First-principles data

DFT-r2SCAN predicts that Nd2US5 [Pnma] has a U spin moment magnitude (with SOC, without 4f moments) of 1.77 μB and a net spin magnetic moment with spin-orbit coupling, excluding 4f moments of 1.88 μB per formula unit. DFT-r2SCAN predicts that the barium terbium iridium oxide Ba₃Tb₂IrO₉ [#164] has an Ir spin moment magnitude (with SOC, without 4f moments) of 1.11 μB.